Compound, Space group, System, Theory, Remark, Result
double perovskite barium indium niobate, -, "Ba monovacancy (V(Ba)), in the growth that favours it most", r2SCAN with HSE06 band edges, further charges may be stable, defect formation energy with EF halfway between the VBM and CBM 0.40 eV
ScPd, Pm-3m, -, PBEsol+DMFT, -, largest long-lived d-shell local moment in the paramagnetic state 0.015 Bohr magnetons; maximum equal-time d-shell moment 0.745 Bohr magnetons; quasiparticle mass renormalization 1.006
Y4SiPSe2, P2/m, -, r2SCAN, -, lattice parameter along the a axis 7.059 Å; length of lattice vector b 4.073 Å; lattice constant c 7.121 Å; mass density 4.920 g cm⁻³; average nearest-neighbour interatomic distance 2.855 Å; angle between the a and c axes of the conventional cell 109.3 deg
Sr2ZnP2, Cmc2_1, -, GW (G₀W₀@r2SCAN), -, calculated bandgap 1.72 eV
Rn, Fm-3m, started as fcc, r2SCAN+rVV10, -, cell volume per atom 62.6 Å³ per atom
Sc2ZrSb3, I4/mmm, -, r2SCAN+rVV10, -, shear elastic modulus 46.1 GPa; modulus of elasticity in tension 116 GPa; transverse contraction ratio 0.26; mass density 6.07 g cm⁻³; B 81.7 GPa; universal anisotropy index A^U 1.4
Ni3Ti on amorphous HfO2, -, -, r2SCAN, a learned potential made the glass; this method failed a lab check: effective work function on HfO₂, effective workfunction Φ_eff 4.089 eV
tetragonal rutile tin dioxide, -, "Sn monovacancy (V(Sn)), in the growth that favours it most", r2SCAN with HSE06 band edges, -, E_form at the VBM (q = -3) 15.37 eV; E_form at the VBM (q = -4) 18.03 eV
ICl (iodine monochloride), P2_1/c, -, BEEF-vdW, doubtful: it relaxed to a cell whose proportions differ from the given one's by over 8%; without LO-TO splitting, ω_max(Γ) 309 cm-1
HfIrZn, Cmcm, -, r2SCAN+DMFT at 600 K with a fixed double counting, -, magnetic-ion contribution to the states at the poorer edge of the DMFT gap (0 if there is no gap or a wide band sets it) 0.00 %
Sr2SnSe4, Ama2, -, r2SCAN+rVV10, -, density-of-states mass of conduction electrons 0.75 m0; Nc at room temperature 1.6e+19 per cm³; energy separation to the next conduction band 0.22 eV; effective mass of a hole (m*h) 1.5 m0; density of states effective mass of holes 2.8 m0; effective density of states for holes at room temperature 1.2e+20 per cm³
Gd2Cu2In(110), P4/mbm, "top layer half a layer of In, then Gd", r2SCAN, -, site-projected magnetic moment of the outermost Gd atoms 7.23 Bohr magnetons
alpha-samarium metaborate, -, -, r2SCAN, 4f moments left out, net magnetization 0.00 μB per atom
CuAl3P2Se2, P-4m2, +2% biaxial strain in the (001) plane, AM05, doubtful, mean clamped-ion dielectric constant 8.190; long-wavelength refractive index n∞ averaged over polarisation directions 2.862
BaSrTe2, R-3m, at 300 K, r2SCAN+rVV10, -, "κL 7.1 W/(m K); isotopically pure lattice thermal conductivity 7.3 W/(m K); lattice thermal conductivity of a polycrystal with 100 nm grains 5.1 W/(m K); thermal diffusivity α (lattice only) 7.0 mm²/s; isochoric heat capacity Cv 1.02 MJ/(m³ K); anharmonic linewidth/frequency (heat-capacity-weighted, %) 0.87"
Ba3Ag2Al9, Immm, -, r2SCAN, -, shear elastic modulus 35.1 GPa; modulus of elasticity in tension 85.8 GPa; transverse contraction ratio 0.22; mass density 4.38 g cm⁻³; B 51.0 GPa; universal anisotropy index A^U 0.78
BaPt4As6, C2/c, electrons, r2SCAN + spin-orbit coupling, "The undoped crystal's own electrons and holes change the coefficient by 10 μV/K or more up to 10¹⁸ per cm³ at 600 K and up to 10¹⁹ at 900 K, and the second set's often at heavier doping and lower temperature too. Those values hang on the gap, and on giving electrons and holes the same relaxation time. r2SCAN usually makes a gap too narrow. HSE06 gives these bands a gap of 0.64 eV", "S (300 K, doping 1e+18 cm⁻³) -417 μV K⁻¹; S (300 K, doping 1e+19 cm⁻³) -226 μV K⁻¹; S (300 K, doping 1e+20 cm⁻³) -79 μV K⁻¹; S (300 K, doping 1e+21 cm⁻³) -26 μV K⁻¹"
BaAu2SnSe3S, P1, -, r2SCAN + spin-orbit coupling, "The undoped crystal's own electrons and holes change the coefficient by 10 μV/K or more up to 10¹⁸ per cm³ at 900 K, and the second set's often at heavier doping and lower temperature too. Those values hang on the gap, and on giving electrons and holes the same relaxation time. r2SCAN usually makes a gap too narrow. HSE06 gives these bands a gap of 1.29 eV", Seebeck coefficient at zero doping and T = 600 K -23 μV K⁻¹; Seebeck coefficient at zero doping and T = 900 K 98 μV K⁻¹
P-6m2 ZrTe(10-11) on P63/mmc InSe(0001), -, -, r2SCAN+rVV10 with HSE06 band edges, this method failed a lab check: a barrier's change between two metals on one substrate, Schottky barrier to the conduction band 0.747 eV; Schottky barrier to the valence band 0.374 eV
orthorhombic MnCoSi, -, "+2% uniaxial strain along [010], other dimensions held", PBEsol+DMFT, -, largest long-lived d-shell local moment in the paramagnetic state 3.039 Bohr magnetons; maximum equal-time d-shell moment 3.304 Bohr magnetons
Cs2EuP4O12, I-4, -, r2SCAN, -, avg. Bader charge (Cs) 0.90 e; avg. Bader charge (Eu) 1.73 e; avg. Bader charge (P) 3.85 e; avg. Bader charge (O) -1.58 e
Au4AgSn3, Pmm2, -, r2SCAN, -, lowest optical phonon frequency at Γ (imaginary shown as negative) 27.60 cm-1
TaRhRuCu, F-43m, -, HISS, -, lowest optical phonon frequency at Γ (imaginary shown as negative) 160.2 cm-1
"tetragonal MgF2 (100) with a rhombohedral KLaO2 (0001) overlayer, lattice match 3", -, -, r2SCAN+rVV10, -, work of separation W_sep 0.122 J/m^2; shortest distance across the interface 2.79 Å; interface dipole barrier -0.585 eV